Simulation summary

YZr3Zn8 in P3m1 by r²SCAN => intraband plasma frequency 3.12 eV, √⟨v_F²⟩ 3.52 ×10⁵ m/s, resistivity–mean free path product (ρλ) 19.7 ×10⁻¹⁶ Ω m², minimum plasma frequency 2.83 eV, largest principal value of ω_p 3.25 eV, resistivity × MFP along the best axis 18.8 ×10⁻¹⁶ Ω m²
YIrCuSi₂ in I-4m2, tetragonal by r²SCAN => intraband plasma frequency 4.59 eV, √⟨v_F²⟩ 4.86 ×10⁵ m/s, resistivity–mean free path product (ρλ) 13.3 ×10⁻¹⁶ Ω m², minimum plasma frequency 4.05 eV, largest principal value of ω_p 5.52 eV, resistivity × MFP along the best axis 9.58 ×10⁻¹⁶ Ω m²
MgNi₂Ga in Fm-3m, cubic by r²SCAN => intraband plasma frequency 6.67 eV, √⟨v_F²⟩ 6.17 ×10⁵ m/s, resistivity–mean free path product (ρλ) 7.10 ×10⁻¹⁶ Ω m²
BaMg₂AgGa in I4mm, tetragonal by r²SCAN => intraband plasma frequency 3.61 eV, √⟨v_F²⟩ 4.33 ×10⁵ m/s, resistivity–mean free path product (ρλ) 20.4 ×10⁻¹⁶ Ω m², minimum plasma frequency 3.25 eV, largest principal value of ω_p 4.23 eV, resistivity × MFP along the best axis 20.1 ×10⁻¹⁶ Ω m²